Simulation summary

r2SCAN predicts that TiNb5Ir2 (No. 115) has a temperature coefficient of resistivity at 300 K of 0.37 % per K, a volume resistivity at 77 K of 3.0 uOhm cm, a resistivity of a 8 nm nanowire along the most favorable of the three axes at 300 K of 31 uOhm cm, a current-weighted average electron MFP ⟨ℓ⟩ at 300 K of 6.5 nm, a Drude relaxation time at 300 K of 12 fs and an electronic heat conductivity λe at 300 K by the Wiedemann–Franz–Lorenz law of 32 W/m·K.
r2SCAN gives Mo2CoB2 (No. 71) a temperature coefficient of resistivity at 300 K of 0.43 % per K, a volume resistivity at 77 K of 1.6 uOhm cm, a resistivity of a 8 nm nanowire along the most favorable of the three axes at 300 K of 25 uOhm cm, a current-weighted average electron MFP ⟨ℓ⟩ at 300 K of 5.5 nm, a Drude relaxation time at 300 K of 13 fs and an electronic heat conductivity λe at 300 K by the Wiedemann–Franz–Lorenz law of 36 W/m·K.
r2SCAN predicts that Pt5AlP (No. 123) has a temperature coefficient of resistivity at 300 K of 0.35 % per K, a volume resistivity at 77 K of 4.3 uOhm cm, a resistivity of a 8 nm nanowire along the most favorable of the three axes at 300 K of 50 uOhm cm, a current-weighted average electron MFP ⟨ℓ⟩ at 300 K of 22 nm, a Drude relaxation time at 300 K of 25 fs and an electronic heat conductivity λe at 300 K by the Wiedemann–Franz–Lorenz law of 35 W/m·K.
r2SCAN predicts that Y2Ga2Te (No. 166) has a temperature coefficient of resistivity at 300 K of 0.36 % per K, a volume resistivity at 77 K of 4.3 uOhm cm, a resistivity of a 8 nm nanowire along the most favorable of the three axes at 300 K of 95 uOhm cm, a current-weighted average electron MFP ⟨ℓ⟩ at 300 K of 19 nm, a Drude relaxation time at 300 K of 31 fs and an electronic heat conductivity λe at 300 K by the Wiedemann–Franz–Lorenz law of 26 W/m·K.
r2SCAN predicts that CaMgGa (P-62m) has a temperature coefficient of resistivity at 300 K of 0.36 % per K, a volume resistivity at 77 K of 4.6 uOhm cm, a resistivity of a 8 nm nanowire along the most favorable of the three axes at 300 K of 21 uOhm cm, a current-weighted average electron MFP ⟨ℓ⟩ at 300 K of 6.4 nm, a Drude relaxation time at 300 K of 11 fs and an electronic heat conductivity λe at 300 K by the Wiedemann–Franz–Lorenz law of 27 W/m·K.
r2SCAN gives La12Ni6Zn (No. 204) a temperature coefficient of resistivity at 300 K of 0.34 % per K, a volume resistivity at 77 K of 65 uOhm cm, a resistivity of a 8 nm nanowire along the most favorable of the three axes at 300 K of 300 uOhm cm, a current-weighted average electron MFP ⟨ℓ⟩ at 300 K of 1.1 nm, a Drude relaxation time at 300 K of 3.5 fs and an electronic heat conductivity λe at 300 K by the Wiedemann–Franz–Lorenz law of 2.6 W/m·K.
r2SCAN predicts that WRu3 (P-6m2) has a temperature coefficient of resistivity at 300 K of 0.37 % per K, a volume resistivity at 77 K of 2.6 uOhm cm, a resistivity of a 8 nm nanowire along the most favorable of the three axes at 300 K of 23 uOhm cm, a current-weighted average electron MFP ⟨ℓ⟩ at 300 K of 3.9 nm, a Drude relaxation time at 300 K of 5.4 fs and an electronic heat conductivity λe at 300 K by the Wiedemann–Franz–Lorenz law of 40 W/m·K.
r2SCAN gives Nb3AsTe3 (No. 176) a temperature coefficient of resistivity at 300 K of 0.36 % per K, a volume resistivity at 77 K of 23 uOhm cm, a resistivity of a 8 nm nanowire along the most favorable of the three axes at 300 K of 100 uOhm cm, a current-weighted average electron MFP ⟨ℓ⟩ at 300 K of 4.0 nm, a Drude relaxation time at 300 K of 13 fs and an electronic heat conductivity λe at 300 K by the Wiedemann–Franz–Lorenz law of 5.3 W/m·K.
r2SCAN predicts that V2Mo5 (No. 12) has a temperature coefficient of resistivity at 300 K of 0.39 % per K, a volume resistivity at 77 K of 0.52 uOhm cm, a resistivity of a 8 nm nanowire along the most favorable of the three axes at 300 K of 15 uOhm cm, a current-weighted average electron MFP ⟨ℓ⟩ at 300 K of 15 nm, a Drude relaxation time at 300 K of 17 fs and an electronic heat conductivity λe at 300 K by the Wiedemann–Franz–Lorenz law of 130 W/m·K.
r2SCAN predicts that SrRh2Sn2 (No. 129) has a temperature coefficient of resistivity at 300 K of 0.35 % per K, a volume resistivity at 77 K of 7.3 uOhm cm, a resistivity of a 8 nm nanowire along the most favorable of the three axes at 300 K of 42 uOhm cm, a current-weighted average electron MFP ⟨ℓ⟩ at 300 K of 6.1 nm, a Drude relaxation time at 300 K of 10 fs and an electronic heat conductivity λe at 300 K by the Wiedemann–Franz–Lorenz law of 20 W/m·K.
PBEsol predicts that Ba4Nb14O23 (No. 65) has a temperature coefficient of resistivity at 300 K of 0.41 % per K, a volume resistivity at 77 K of 7.0 uOhm cm, a resistivity of a 8 nm nanowire along the most favorable of the three axes at 300 K of 50 uOhm cm, a current-weighted average electron MFP ⟨ℓ⟩ at 300 K of 6.0 nm, a Drude relaxation time at 300 K of 15 fs and an electronic heat conductivity λe at 300 K by the Wiedemann–Franz–Lorenz law of 10 W/m·K.